{"compound": "Mg4HgAl2Te8", "space_group": "No. 119", "system": "carriers: electrons", "method": "HSE06 with spin-orbit coupling where it matters, at 300 K", "density of states effective mass for electrons mde with the HSE06 hybrid functional [m_e]": 0.16}